First-principles data

formula, space group, method, result
monoclinic SnS2O6F2, P2_1/c, r2SCAN+rVV10, shear modulus μ 11.3 GPa; elastic modulus (E) 28.6 GPa; lateral contraction ratio ν 0.27; mass per unit volume 3.38 g/cm³; bulk modulus 19.7 GPa; AU 1.8
hexagonal TiVB4, P6/mmm, r2SCAN, shear modulus μ 262 GPa; elastic modulus (E) 598 GPa; lateral contraction ratio ν 0.14; mass per unit volume 4.84 g/cm³; bulk modulus 274 GPa; AU 0.12
tetragonal WNi2Zn, P4/mmm, r2SCAN, shear modulus μ 97.0 GPa; elastic modulus (E) 253 GPa; lateral contraction ratio ν 0.30; mass per unit volume 12.4 g/cm³; bulk modulus 214 GPa; AU 1.2
Sc3Ni4Sn2Si2, Immm, r2SCAN, shear modulus μ 77.3 GPa; elastic modulus (E) 192 GPa; lateral contraction ratio ν 0.24; mass per unit volume 6.30 g/cm³; bulk modulus 125 GPa; AU 0.16
tetragonal CaCu2ZnO4, P4_2/mmc, r2SCAN, shear modulus μ 60 GPa; elastic modulus (E) 161 GPa
Sc2TiRh3, P4/mmm, r2SCAN, shear modulus μ 48.7 GPa; elastic modulus (E) 133 GPa; lateral contraction ratio ν 0.36; mass per unit volume 7.72 g/cm³; bulk modulus 158 GPa; AU 0.73
NiPd3Si4, P21/m, r2SCAN, shear modulus μ 70.1 GPa; elastic modulus (E) 184 GPa; lateral contraction ratio ν 0.32; mass per unit volume 7.22 g/cm³; bulk modulus 167 GPa; AU 1.2
rhombohedral Cu3MnCr8Se16, R3m, r2SCAN, shear modulus μ 28.4 GPa; elastic modulus (E) 76.0 GPa; lateral contraction ratio ν 0.34; mass per unit volume 5.61 g/cm³; bulk modulus 78.1 GPa; AU 0.02